{"compound": "Cs₃RbAuI₂Cl", "space_group": "Pm, #6", "method": "r²SCAN", "shortest I–neighbor distance in the first coordination shell [Å]": 3.678, "largest I–ligand distance in the first coordination shell [Å]": 3.898}